{"formula": "In4AlGaP3As3", "sg": "Cm", "xc": "GGA-PBE", "conventional cell volume (24 atoms) [Å³]": 623.2}
{"formula": "Mo3Ir", "sg": "Pm-3n", "xc": "DFT-LDA", "conventional cell volume [Å³]": 118.6, "number of atoms in the cell": 8}
{"formula": "La-Tl compound La5Tl3", "sg": "P4/ncc", "xc": "r2SCAN meta-GGA", "conventional cell volume (Z = 4) [Å³]": 1065}
{"formula": "barium aluminum silicide (Ba3Al2Si3)", "sg": "P-62m", "xc": "r2SCAN meta-GGA", "conventional cell volume (Z = 1) [Å³]": 244.5}
{"formula": "SrMg2N2", "sg": "P-3m1", "xc": "r2SCAN+rVV10", "conventional cell volume [Å³]": 71.00, "number of formula units Z": 1}
{"formula": "wurtzite MgO", "sg": "P63mc", "xc": "r2SCAN meta-GGA", "conventional cell volume [Å³]": 47.12, "number of formula units Z": 2}
{"formula": "KAcSiSe4", "sg": "P21", "xc": "r2SCAN+rVV10", "conventional cell volume (Z = 2) [Å³]": 414.7}
{"formula": "Mo2SiSe2S4", "sg": "P21/c", "xc": "r2SCAN+rVV10", "conventional cell volume (Z = 4) [Å³]": 813.6}
{"formula": "Cd2Zn3S3Se2", "sg": "R3m", "xc": "PET-MAD-S 1.6 (machine-learned potential)", "conventional cell volume (hexagonal axes, 30 atoms) [Å³]": 690.3}
{"formula": "VW2Si4Ge2", "sg": "Cm", "xc": "MACE-MPA-0 (machine-learned potential)", "conventional cell volume [Å³]": 249.4, "number of atoms in the cell": 18}
{"formula": "hafnium ruthenium aluminum carbide (Hf4RuAlC2)", "sg": "P-6m2", "xc": "PET-OMat-S (machine-learned potential)", "conventional cell volume (8 atoms) [Å³]": 128.1, "volume per atom [Å³]": 16.01}
{"formula": "Cd2As3I", "sg": "C2/c", "xc": "GGA-PBE", "conventional cell volume [Å³]": 674.4, "number of formula units Z": 4}
{"formula": "ThSF2", "sg": "Pmmn", "xc": "r2SCAN meta-GGA", "conventional cell volume (8 atoms) [Å³]": 130.1}
{"formula": "Ir-Pt-Co-Ni compound IrPtCo6Ni2", "sg": "Pm", "xc": "r2SCAN meta-GGA", "conventional cell volume [Å³]": 118.4, "number of formula units Z": 1}
{"formula": "Cu5FeGa4Rh2O13", "sg": "P-6m2", "xc": "r2SCAN+U", "conventional cell volume [Å³]": 281.0, "number of atoms in the cell": 25}
{"formula": "Y2Sc6AlInN10", "sg": "Pm", "xc": "GGA-PBEsol", "conventional cell volume [Å³]": 233.2, "number of atoms in the cell": 20, "volume per atom [Å³]": 11.66}